DFT results

With revTPSS, we obtain for VHfTi2O8 (Pm, No. 6) (remark: another spin order may be lower) a total magnetization per formula unit of 1.00 μB. With DFT-r2SCAN, we obtain for Sn3Ti2O10 (Cmmm, No. 65) a magnetic moment per formula unit of 0.00 μB. Calculations on LiWO3 (P21/c) with r²SCAN+rVV10 yield a total spin moment of 0.00 μB per formula unit. Calculations on MoPt2-type Pt2V with DFT-PBE yield a net moment per formula unit of 0.00 μB. Calculations on Pt3NiPd8 (P1, No. 1) with DFT-HSE06 (remark: another spin order may be lower) yield a magnetic moment of 5.89 μB/formula unit. Calculations on Zn3CuO3 (Cmc21, No. 36) with DFT-r2SCAN yield a net magnetisation of 0.00 μB per formula unit. With rev-vdW-DF2, we obtain for hafnium tritelluride (HfTe3) (C2/m, No. 12) a net magnetisation of 0.00 μB per formula unit. With r²SCAN+D4, we obtain for C2NCl5 (P21/m, No. 11) a net moment per formula unit of 0.00 μB.